DFT results

compound; space group; method; result
SrBiO2I; Cmcm; GGA-PBE; "volume of the conventional unit cell 480.8 Å³; number of atoms in the cell 20"
C2 Ta1 Zr1; No. 156; GGA-PBE; "volume of the conventional unit cell 144.6 Å³; number of atoms in the cell 12; volume per atom 12.05 Å³"
Hf1 Nb1 Zn2; No. 225; LDA; "volume of the conventional unit cell 254.3 Å³; number of atoms in the cell 16; volume per atom 15.90 Å³"
La3 Mg1 O1; No. 44; r²SCAN+rVV10; volume of the conventional unit cell (10 atoms) 287.4 Å³
Al2 O3; No. 12; r²SCAN; "volume of the conventional unit cell 202.2 Å³; number of atoms in the cell 20"
La3Cu4Ga4; Immm; r²SCAN; "volume of the conventional unit cell 455.8 Å³; number of formula units Z 2; volume per atom 20.72 Å³"
Bi1 Cu2 Sn1; No. 59; GGA-PBE; volume of the conventional unit cell (8 atoms) 173.9 Å³
Cu1 P1 S4; No. 2; PET-OMAD-S+D3(BJ) (machine-learned potential); "volume of the conventional unit cell 255.1 Å³; number of formula units Z 2"
Sr2HfSnO6; P4/m; MACE-MPA-0+D3(BJ) (machine-learned potential); "volume of the conventional unit cell (10 atoms) 135.6 Å³; volume per atom 13.56 Å³"
A15 Nb3Ge; No. 223; GGA-PBE; volume of the conventional unit cell (Z = 2) 137.4 Å³
B1 FeO; -; GGA-PBEsol; volume of the conventional unit cell (8 atoms) 76.52 Å³
Se2 Zr1; No. 14; MACE-MPA-0 (machine-learned potential); "volume of the conventional unit cell 281.8 Å³; number of atoms in the cell 12"